DFT results

Cu4IBr2Cl (I-42m)
functional: HSE06 hybrid DFT
computed Eg (direct): 2.37 eV
computed band gap with SOC: 2.28 eV
computed direct gap Eg,dir with spin-orbit coupling included: 2.28 eV

Sr2Mg6Ag3 (P-62m)
functional: r2SCAN meta-GGA
plasma frequency ωp: 5.06 eV
rms Fermi velocity ⟨v_F²⟩^(1/2): 6.81 ×10⁵ m/s
ρλ: 13.9 ×10⁻¹⁶ Ω m²
minimum plasma energy ħω_p: 4.67 eV
maximum plasma frequency: 5.76 eV
electrical resistivity times electron mean free path (ρ·λ) for transport along the best axis: 11.1 ×10⁻¹⁶ Ω m²

BeTlCl3 (001) surface (C2/m), 10.5 Å film
functional: DFT-LDA
remark: doubtful: it includes the strain energy of another functional's geometry
E_surf: 0.12 J/m²

CuAl3As2Se2 (P-4m2), at 600 K
functional: r2SCAN meta-GGA
frequency ω at which the normalized cumulative κL of 100 nm grains reaches 50%: 79 cm-1
frequency ω at which the normalized cumulative κL of 100 nm grains reaches 90%: 140 cm-1

AgHg2AlTe4 (I-42m), Ni on Al's site
functional: r2SCAN+rVV10 with HSE06 band edges
E(1+/0) - E_VBM: 0.12 eV
E_CBM - E(1+/0): 0.85 eV
E(0/1-) - E_VBM: 0.44 eV
E_CBM - E(0/1-): 0.52 eV

Li3NbO4 (I-43m), Ga substituting for Nb, 1 in 4
functional: DFT (PBEsol)
substitutional energy: 8.02 eV

NbInS2 (11-20) surface (P-6m2), 9.8 Å film
functional: MACE-MPA-0 (machine-learned potential)
E_surf: 0.95 J/m²

Zn2In2S2Se3 (P-3m1)
functional: SCAN+rVV10
hole effective mass (harmonic mean over directions): 0.989 m₀

Eu2Sn3O8 (C2/m)
functional: r2SCAN meta-GGA
formation enthalpy: -2.31 eV atom⁻¹

Hf6AlBi2 (P-62m)
functional: r2SCAN meta-GGA
formation enthalpy: -0.29 eV atom⁻¹

Sr3GeS4 (Pmm2)
functional: r2SCAN+rVV10
bulk modulus divided by modulus of rigidity: 1.70
longitudinal elastic wave velocity (vl): 4.94 km/s
sound velocity vT (shear mode): 2.84 km/s
vm: 3.15 km/s
ΘD: 317 K
minimum lattice thermal conductivity κ_min: 0.68 W/mK

Mn3NiRh4 (Pmmm)
functional: r2SCAN meta-GGA
principal component of the electric field gradient at the nickel site: -0.66 ×10²¹ V/m²
Ni quadrupolar asymmetry parameter ηQ: 0.87
magnitude of CQ(Ni): 2.59 MHz
highest NQR transition frequency for Ni: 1.45 MHz

Ba2Mg15In2 (R-3m)
functional: r2SCAN meta-GGA
width of the hyperbolic frequency range: 0.00 eV
mean ε2 over 800–2500 nm (interband only, no Drude term): 63

monoclinic yttria, H interstitial
functional: HSE06 hybrid DFT
E(1+/1-) - E_VBM: 3.53 eV
E_CBM - E(1+/1-): 2.08 eV

Ba3TeS2 (P-3m1)
functional: r2SCAN+rVV10
computed Eg (direct): 2.14 eV
computed band gap with SOC: 1.59 eV

Zr2Ti3Al (P-62c)
functional: r2SCAN meta-GGA
remark: metallic, and in good metals electrons carry most of the heat
bulk modulus divided by modulus of rigidity: 1.95
longitudinal elastic wave velocity (vl): 5.88 km/s
sound velocity vT (shear mode): 3.25 km/s
vm: 3.62 km/s
ΘD: 403 K
minimum lattice thermal conductivity κ_min: 0.97 W/mK